Task: estimate the SG4 result for Mg5Te6Zn (P-31m) (uniaxial strain ∥ [0001]: +1%).
Answer: volume 25.2 Å³ per atom

Task: estimate the r²SCAN result for Ca2CuP2Pd (P-6m2).
Answer: volume 19.2 Å³ per atom

Q: What does r²SCAN give for Cr6PtRh5 (Immm)?
A: The volume is 13.7 Å³ per atom.

Task: estimate the HSE12s result for Ir3Ni (Pm-3m) (remark: doubtful).
Answer: volume 13.4 Å³ per atom

Task: estimate the SevenNet-l3i5 (machine-learned potential) result for AsB2Ga2P3 (Pm).
Answer: volume 16.1 Å³ per atom

Q: What does r²SCAN+rVV10 give for La2MnScSe6 (P21/c)?
A: The volume is 24.7 Å³ per atom.

Q: What does r²SCAN+rVV10 give for Ga2NiRuSc2 (Pmma) ((2,2) superlattice)?
A: The volume is 15.6 Å³ per atom.

Q: What does r²SCAN give for Fe4Pd3Rh (P4/mmm)?
A: The volume is 13.7 Å³ per atom.